DFT results

Mn3Pt (Pm-3m) by r2SCAN → total magnetic moment 10.66 μB/formula unit
PdGeSe (Pca2_1) by r2SCAN → total magnetic moment 0.00 μB/formula unit
CsTlF3 (R-3) by r²SCAN+rVV10 → total magnetic moment 0.00 μB/formula unit
Nb3SbH (P4_2/mmc) by r2SCAN → total magnetic moment 0.00 μB/formula unit
NaYPd2 (Fm-3m) by r2SCAN → total magnetic moment 0.00 μB/formula unit
CoNi2Al (R-3m) by HSE06 (remark: another spin order may be lower) → total magnetic moment 2.75 μB/formula unit
WMnB8 (P2/m) by WC (remark: another spin order may be lower) → total magnetic moment 0.59 μB/formula unit
antifluorite dimagnesium stannide (Fm-3m) by r2SCAN → total magnetic moment 0.00 μB/formula unit
KCuHfSe3 (P2_1/m) by r²SCAN+rVV10 → total magnetic moment 0.00 μB/formula unit
Zn2P2Se6 (R-3) by HSE06 → total magnetic moment 0.00 μB/formula unit
tungsten(IV) telluride (Pmn2_1) by optB86b-vdW → total magnetic moment 0.00 μB/formula unit
NiIrCo2 (F222) by PBEsol (remark: doubtful: it relaxed to a cell whose proportions differ from the given one's by over 8%; another spin order may be lower) → total magnetic moment 3.92 μB/formula unit
CuAgBiF8 (Cm) by optB88-vdW → total magnetic moment 0.00 μB/formula unit
Fe2C (I4/mcm) by LDA (remark: another spin order may be lower) → total magnetic moment 3.16 μB/formula unit
Ti3Fe5P4 (Pm) by r2SCAN → total magnetic moment 0.00 μB/formula unit
SrCd2BrCl5 (P3m1) by r²SCAN+D3 → total magnetic moment 0.00 μB/formula unit
Mg2GaSbN4 (Pc) by r²SCAN+rVV10 → total magnetic moment 0.00 μB/formula unit
Hf5MoCo4 (P4/mmm) by r²SCAN+rVV10 (remark: another spin order may be lower) → total magnetic moment 3.33 μB/formula unit
hafnium(III) nitride (P6_3/mmc) by r2SCAN → total magnetic moment 0.00 μB/formula unit
Ti5MnGa2 (I4/mmm) by r2SCAN → total magnetic moment 2.07 μB/formula unit
Rb2AuSn (I-42m) by PBE → total magnetic moment 0.00 μB/formula unit
BaZn2 (Imma) by PBE → total magnetic moment 0.00 μB/formula unit
RhHfO4 (P2_1/m) by r2SCAN → total magnetic moment 0.00 μB/formula unit
MnFeOS (R3m) by PBEsol (remark: another spin order may be lower) → total magnetic moment 7.09 μB/formula unit
CoV (Pm-3m) by LDA → total magnetic moment 1.78 μB/formula unit
NiPCl7 (P6_3) by r2SCAN → total magnetic moment 2.00 μB/formula unit
NaZn2ScO4 (R3m) by HSE06 → total magnetic moment 0.00 μB/formula unit
Li4PCl (I4_1/amd) by r2SCAN → total magnetic moment 0.00 μB/formula unit
Sr2NiPt4Sb3 (P-4m2) by r2SCAN → total magnetic moment 1.04 μB/formula unit
LaMnSbO6 (P312) by LDA (remark: other calculations of this phase find no net moment) → total magnetic moment 3.00 μB/formula unit
BaSr3In6Ga2Ge15 (R3) by r2SCAN → total magnetic moment 0.00 μB/formula unit
K2AuP (Cmcm) by r²SCAN+rVV10 → total magnetic moment 0.00 μB/formula unit